First-principles data

| Formula | Space group | Functional | Atomic volume [Å^3/atom] |
|---|---|---|---|
| tetragonal CdGa2ZnZr8 | P422 | r²SCAN+SOC | 20.8 |